Simulation summary

r²SCAN+U run on F₆InMgMo in P3̄1c finished: energy above the convex hull = 72 meV atom⁻¹, crystallographic density Dx = 3.81 g/cm³
r²SCAN run on MnOSbSm in P4/nmm (remark: 4f levels left out) finished: energy above the convex hull = 0.0 meV atom⁻¹, crystallographic density Dx = 7.01 g/cm³, total magnetic moment without the 4f contribution = 0.00 μB per formula unit, formation energy per atom including spin-orbit coupling = -1.943 eV atom⁻¹
r²SCAN+U run on O₇Pu₂Ti₂ in C2/m finished: energy above the convex hull = 99 meV atom⁻¹, crystallographic density Dx = 6.58 g/cm³
r²SCAN run on Ca₂NpO₆Pb in R3 finished: energy above the convex hull = 64 meV atom⁻¹, E_coh = 5.67 eV atom⁻¹, crystallographic density Dx = 6.61 g/cm³, formation energy per atom including spin-orbit coupling = -2.824 eV atom⁻¹